compound & symmetry & system & method & remark & result \\
\hline
ScTaO4 & No. 15 & - & PBEsol & - & lowest zone-center optical phonon frequency (negative if imaginary) 105.2 cm-1; mean clamped-ion dielectric constant 5.367; direction-averaged n(0) 2.317 \\
HfZr4 & I4/m & - & HSE06 & - & lowest zone-center optical phonon frequency (negative if imaginary) 86.67 cm-1 \\
CdSiGeO5 & No. 15 & - & r2SCAN & - & lowest zone-center optical phonon frequency (negative if imaginary) 49.29 cm-1 \\
Rb2PbCd2Te4 & C2/m & - & HSE06 & - & lowest zone-center optical phonon frequency (negative if imaginary) 29.96 cm-1 \\
SrMg2Zr2O7 & No. 44 & - & rigid-ion Morse (force field) & doubtful & lowest zone-center optical phonon frequency (negative if imaginary) 82.28 cm-1 \\
In4As2NP & No. 8 & at 2 GPa & r2SCAN & - & lowest zone-center optical phonon frequency (negative if imaginary) 32.60 cm-1 \\
Li3ClI2 & Imm2 & -1.5% biaxial strain in the (001) plane & PBEsol & - & lowest zone-center optical phonon frequency (negative if imaginary) 39.12 cm-1; mean clamped-ion dielectric constant 3.149; direction-averaged n(0) 1.775 \\
SiN2 & No. 205 & +2% uniaxial strain along [111], other dimensions held & r2SCAN+D3(BJ) & - & lowest zone-center optical phonon frequency (negative if imaginary) 414.7 cm-1; mean clamped-ion dielectric constant 5.238; direction-averaged n(0) 2.289; birefringence Δn (ne − no) 0.026 \\